{"formula": "orthorhombic CdHg3S4", "sg": "Pmn21", "case": "sulfur-on-cadmium antisite defect", "xc": "r2SCAN+rVV10 with HSE06 band edges", "remark": "further charges may be stable", "ZPL (e⁻ capture at q = +2) [eV]": 0.56, "relaxation energy for electron capture in charge state +2 [eV]": 0.40, "avg. phonon energy (e⁻ capture at q = +2) [meV]": 22, "classical barrier for electron capture by multiphonon emission at a center of charge +2 [eV]": 0.02}